Crystal & Symmetry & Theory & Remark & Result \\
\hline
MgIrRuFeC & Pmmm & r2SCAN & not the ground state & cell volume V (Z = 1) 64.13 Å³ \\
ScGa3Al2N6 & P3m1 & PBEsol & - & unit cell volume (12 atoms) 138.3 Å³ \\